Computed values

r²SCAN+U gives Ba3Sr5Cu4Co4O24 (Cm) a Fermi-level density of states of 0.40 per eV per atom.
r²SCAN+rVV10 predicts that LiTlHPO3 (C2, No. 5) has a computed lowest direct bandgap of 4.56 eV and a computed Eg^SOC of 4.08 eV.
r2SCAN gives TlYV2O8 (I-4m2, No. 119) a formation energy relative to the convex hull of 32 meV atom⁻¹, a crystal binding energy relative to isolated atoms of 5.71 eV atom⁻¹, a mass per unit volume of 5.48 g/cc and a ΔEf with SOC of -2.506 eV atom⁻¹.
r²SCAN+rVV10 predicts that amorphous Si-Ca-Ti-O (cation ratio Si:Ca:Ti = 55:37:8) (remark: a learned potential made the glass) has a Cahill–Pohl κ_min at 300 K of 1.0 W/(m·K), a high-temperature minimum thermal conductivity (Cahill model) of 1.2 W/(m·K), a longitudinal elastic wave speed of 5.67 km/s and a transverse elastic wave velocity of 3.13 km/s.
HSE06 gives VPt2Ga (P6_3/mmc, No. 194) a net magnetic moment μ of 0.6 Bohr magnetons per atom.
PET-MAD-S 1.6 (machine-learned potential) gives Ir4AgGa3 (P4/mmm, No. 123) a lowest ω_opt(Γ) (< 0 if imaginary) of 61.39 1/cm.
Experiment gives SrRuO3 (perovskite, Pnma) a work function of 5.2 eV. r2SCAN gives a SRO(110) slab (Cm, No. 8) (terminated by Sr over O and 2 O) a work function φ of 3.7 eV.
r2SCAN predicts that Tb2O(SeO3)2 (P4_2/ncm, No. 138) (temp. 600 K) has a phonon frequency below which 50% of the heat is carried of 50 1/cm and a phonon frequency below which 90% of the heat is carried of 457 1/cm.
r2SCAN predicts that a Ti2VMn(221) slab (Fm-3m, No. 225) has a γ_surf of 2.0 J/m^2.
PET-OMat-S+D3(BJ) (machine-learned potential) gives Sb4O2S2TeSe (Cm, No. 8) a lowest ω_opt(Γ) (< 0 if imaginary) of 41.63 1/cm.
r2SCAN gives RbCaCuF6 (Imma) an electron DOS effective mass of 11 m_0, a 300 K effective density of conduction-band states NC of 8.9e+20 per cm³, an energy separation to the next conduction band of the same spin of 0.54 eV, a hole eff. mass of 6.9 m_0, a valence band DOS mass of 12 m_0 and an effective valence band density of states (300 K) of 1e+21 per cm³.
r2SCAN gives Y2Cr2C3 (C2/m, No. 12) an average atomic basin volume of yttrium from Bader analysis of 14.6 Å3, an average atomic basin volume of chromium from Bader analysis of 11.0 Å3 and an average atomic basin volume of carbon from Bader analysis of 14.4 Å3.
LDA gives a Ge dopant on an In site in indium vanadate-V (1 in every 4 substituted) a total spin magnetic moment of the cell of 1 μB and a largest on-site spin moment of 0.982 μB.
r²SCAN+rVV10 with HSE06 band edges gives cubic GeTe(111) covered by hexagonal Tb(0001) (remark: this method failed a lab check: a barrier's change between two metals on one substrate; 4f levels left out) an electron injection barrier of 0.15 eV and a hole injection barrier of 0.13 eV.
r²SCAN shifted to the HSE06 gap predicts that Sr3MgRu2O9 (P2_1/c, No. 14) has a long-wavelength refractive index of 2.42, an optical permittivity ε_opt of 5.86, a n at 589 nm of 2.67, a double refraction at long wavelengths of 0.041, a birefringence at a wavelength of 589 nm of 0.084 and an E_onset (direct absorption, α = 1/μm) of 2.70 eV.
r2SCAN gives Ni3RhGa4 (R3, No. 146) a net magnetic moment μ of 0.0 Bohr magnetons per atom.